DFT results

With PET-OMat-S (machine-learned potential), we obtain for orthorhombic Mg2AgInS4 (Fmm2) a conventional cell volume (32 atoms) of 771.0 Å³.
Calculations on triclinic Sc2Hf5O13 (P1) with DFT-r2SCAN yield a conventional cell volume (20 atoms) of 225.2 Å³.
With SevenNet-0 (machine-learned potential), we obtain for Mg2LaSbO6 (R3) a conventional cell volume (hexagonal axes, 30 atoms) of 380.8 Å³.
With DFT-r2SCAN, we obtain for tetragonal Y3Pd8Si8 (P4/mmm) a conventional cell volume of 334.6 Å³, a number of atoms in the cell of 19 and a volume per atom of 17.61 Å³.
With rev-vdW-DF2, we obtain for C15 ScNi2 a conventional cell volume (Z = 8) of 323.0 Å³.
With DFT-r2SCAN, we obtain for MgPdSn (P-62m) a conventional cell volume of 170.0 Å³ and a number of formula units Z of 3.
Calculations on Sr2ZrTiO6 (Pmm2) with DFT-PBEsol yield a conventional cell volume of 133.0 Å³, a number of formula units Z of 1 and a volume per atom of 13.30 Å³.
Calculations on trigonal NbMoSi2C4 (P3m1) with mBEEF yield a conventional cell volume of 94.81 Å³, a number of atoms in the cell of 8 and a volume per atom of 11.85 Å³.
With WC, we obtain for D03 Cu3Al a conventional cell volume (Z = 4) of 191.7 Å³.
Calculations on cubic ordered ZnS0.25Te0.75 (P-43m) with DFT-HSE06 yield a conventional cell volume (8 atoms) of 212.1 Å³.
Calculations on ZrPd6Al (P4/mmm) with DFT-r2SCAN yield a conventional cell volume of 122.0 Å³ and a number of formula units Z of 1.
With DFT (LDA), we obtain for CdGePCl (P3m1) a conventional cell volume (Z = 2) of 163.7 Å³.
Calculations on triclinic Ta2VRu3Co3Pt3 (P-1) with DFT-r2SCAN yield a conventional cell volume (12 atoms) of 163.0 Å³.
Calculations on cubic Mg2In6N (Fm-3m) with DFT-r2SCAN yield a conventional cell volume (Z = 4) of 839.2 Å³ and a volume per atom of 23.31 Å³.
Calculations on tetragonal Y2BiO2 (I4/mmm) with WC yield a conventional cell volume of 197.6 Å³ and a number of formula units Z of 2.
With PET-OMat-S (machine-learned potential), we obtain for cubic tantalum arsenide (TaAs) (Fm-3m) a conventional cell volume (Z = 4) of 146.6 Å³.
Calculations on tetragonal CdZn4O5 (I4/mmm) with DFT-r2SCAN yield a conventional cell volume of 212.0 Å³ and a number of formula units Z of 2.
With HSEsol, we obtain for trigonal platinum diselenide (PtSe2) (P-3m1) a conventional cell volume of 63.57 Å³ and a number of formula units Z of 1.
Calculations on monoclinic Tl3Mo10O30 (C2/m) with DFT-r2SCAN yield a conventional cell volume (86 atoms) of 1254 Å³.
With DFT-PBE, we obtain for Ga2Al3As3Sb2 (Cm) a conventional cell volume of 523.4 Å³, a number of atoms in the cell of 20 and a volume per atom of 26.17 Å³.
Calculations on rock-salt LaSb (Fm-3m) with BLYP yield a conventional cell volume (Z = 4) of 297.3 Å³.
With DFT-r2SCAN, we obtain for LiNdMnGe2 (I-4m2) a conventional cell volume of 190.8 Å³, a number of atoms in the cell of 10 and a volume per atom of 19.08 Å³.
Calculations on tetragonal ordered Ge0.9Si0.1 (I-4) with HSE03 yield a conventional cell volume of 454.8 Å³, a number of atoms in the cell of 20 and a volume per atom of 22.74 Å³.
With DFT-PBEsol, we obtain for tetragonal MgCdZn2S4 (I-42m) a conventional cell volume of 341.3 Å³ and a number of formula units Z of 2.